- hexagonal Hf6RuGa2 [P-62m]: DFT-r2SCAN volume-normalised absorption cross-section of a small spherical particle in water over 400–700 nm 14 μm²/μm³, volume-normalised absorption cross-section of a small spherical particle in water over 700–1350 nm 5.7 μm²/μm³
- SrAu4 [I4/mmm]: DFT-r2SCAN volume-normalised absorption cross-section of a small spherical particle in water over 400–700 nm 27 μm²/μm³, volume-normalised absorption cross-section of a small spherical particle in water over 700–1350 nm 6.9 μm²/μm³
- hexagonal ScPdSn [P-62c]: DFT-r2SCAN volume-normalised absorption cross-section of a small spherical particle in water over 400–700 nm 13 μm²/μm³, volume-normalised absorption cross-section of a small spherical particle in water over 700–1350 nm 3.8 μm²/μm³
- tetragonal Y5Ag4Au [P4/mmm]: DFT-r2SCAN volume-normalised absorption cross-section of a small spherical particle in water over 400–700 nm 34 μm²/μm³, volume-normalised absorption cross-section of a small spherical particle in water over 700–1350 nm 7.1 μm²/μm³
- Ta2Nb8Rh [C2/m]: DFT-r2SCAN volume-normalised absorption cross-section of a small spherical particle in water over 400–700 nm 13 μm²/μm³, volume-normalised absorption cross-section of a small spherical particle in water over 700–1350 nm 3.1 μm²/μm³
- NiRu4Ir [Amm2]: DFT-r2SCAN volume-normalised absorption cross-section of a small spherical particle in water over 400–700 nm 5.9 μm²/μm³, volume-normalised absorption cross-section of a small spherical particle in water over 700–1350 nm 2.3 μm²/μm³
- cubic Ba3CaCu [Pm-3m]: DFT-r2SCAN volume-normalised absorption cross-section of a small spherical particle in water over 400–700 nm 59 μm²/μm³, volume-normalised absorption cross-section of a small spherical particle in water over 700–1350 nm 5.9 μm²/μm³
- tetragonal Pd12Cu3Ag [P4/mmm]: DFT-r2SCAN volume-normalised absorption cross-section of a small spherical particle in water over 400–700 nm 17 μm²/μm³, volume-normalised absorption cross-section of a small spherical particle in water over 700–1350 nm 3.6 μm²/μm³
- tetragonal BaLaZn2 [P4/mmm]: DFT-r2SCAN volume-normalised absorption cross-section of a small spherical particle in water over 400–700 nm 27 μm²/μm³, volume-normalised absorption cross-section of a small spherical particle in water over 700–1350 nm 6.7 μm²/μm³
- Sr3La3ScTe8 [R-3m]: r2SCAN+rVV10 volume-normalised absorption cross-section of a small spherical particle in water over 400–700 nm 5.5 μm²/μm³, volume-normalised absorption cross-section of a small spherical particle in water over 700–1350 nm 5.5 μm²/μm³
- rhombohedral MgZn2Cr3O8 [R-3m]: r2SCAN+U volume-normalised absorption cross-section of a small spherical particle in water over 400–700 nm 1.2 μm²/μm³, volume-normalised absorption cross-section of a small spherical particle in water over 700–1350 nm 2.6 μm²/μm³
- hexagonal Hf3Zr3IrBi2 [P-62m]: DFT-r2SCAN volume-normalised absorption cross-section of a small spherical particle in water over 400–700 nm 15 μm²/μm³, volume-normalised absorption cross-section of a small spherical particle in water over 700–1350 nm 4.6 μm²/μm³
- tetragonal Mn6RuIr [P4/m]: DFT-r2SCAN volume-normalised absorption cross-section of a small spherical particle in water over 400–700 nm 10 μm²/μm³, volume-normalised absorption cross-section of a small spherical particle in water over 700–1350 nm 4.3 μm²/μm³
- orthorhombic Au2SnBi [Pmmn]: r2SCAN+rVV10 volume-normalised absorption cross-section of a small spherical particle in water over 400–700 nm 15 μm²/μm³, volume-normalised absorption cross-section of a small spherical particle in water over 700–1350 nm 2.8 μm²/μm³
- MgCu2P2 [P-3m1]: DFT-r2SCAN volume-normalised absorption cross-section of a small spherical particle in water over 400–700 nm 33 μm²/μm³, volume-normalised absorption cross-section of a small spherical particle in water over 700–1350 nm 7.1 μm²/μm³
- tetragonal SrAu2Zn2 [I4/mmm]: DFT-r2SCAN volume-normalised absorption cross-section of a small spherical particle in water over 400–700 nm 20 μm²/μm³, volume-normalised absorption cross-section of a small spherical particle in water over 700–1350 nm 4.1 μm²/μm³